Computed values

r2SCAN+U+rVV10 and HSE06 gives (NH4)2VOF4 (Pna21) a maximum longitudinal piezoelectric coefficient e33* of 0.31 C/m², a maximum longitudinal piezoelectric coefficient d33* of 5.0 pC/N, a largest shear piezoelectric modulus d of 9.7 pC/N, an absolute hydrostatic piezoelectric constant dh of 3.9 pC/N, a largest longitudinal open-circuit electric field per unit uniaxial stress of 71.8 mV m/N and a maximum thickness-mode electromechanical coupling coefficient k_t² of 1.9 %. r2SCAN+U and HSE06 predicts that BaMo₂O₁₄P₃ (Cc, no. 9) has a maximum longitudinal piezoelectric coefficient e33* of 0.21 C/m², a maximum longitudinal piezoelectric coefficient d33* of 2.8 pC/N, a largest shear piezoelectric modulus d of 3.3 pC/N, an absolute hydrostatic piezoelectric constant dh of 1.7 pC/N, a largest longitudinal open-circuit electric field per unit uniaxial stress of 26.8 mV m/N and a maximum thickness-mode electromechanical coupling coefficient k_t² of 0.4 %. r2SCAN+U and HSE06 gives V₂NbTaO₆ (R3, no. 146) a maximum longitudinal piezoelectric coefficient e33* of 0.63 C/m², a maximum longitudinal piezoelectric coefficient d33* of 3.1 pC/N, a largest shear piezoelectric modulus d of 6.0 pC/N, an absolute hydrostatic piezoelectric constant dh of 1.4 pC/N, a largest longitudinal open-circuit electric field per unit uniaxial stress of 18.4 mV m/N and a maximum thickness-mode electromechanical coupling coefficient k_t² of 0.7 %. r2SCAN gives ZnMgO₂ (Pna2₁, no. 33) a maximum longitudinal piezoelectric coefficient e33* of 1.45 C/m², a maximum longitudinal piezoelectric coefficient d33* of 15.6 pC/N, a largest shear piezoelectric modulus d of 19.5 pC/N, an absolute hydrostatic piezoelectric constant dh of 1.6 pC/N, a largest longitudinal open-circuit electric field per unit uniaxial stress of 157 mV m/N and a maximum thickness-mode electromechanical coupling coefficient k_t² of 14.3 %.